{"formula": "marcasite FeTe2", "sg": "Pnnm", "case": "F on Te's site, in the growth that favours it most", "xc": "r2SCAN with HSE06 band edges", "remark": "further charges may be stable", "formation energy (charge +1, Fermi level at VBM) [eV]": 2.80, "formation energy (charge 0, Fermi level at VBM) [eV]": 2.57, "formation energy (charge -1, Fermi level at VBM) [eV]": 3.15, "formation energy (charge -2, Fermi level at VBM) [eV]": 3.72}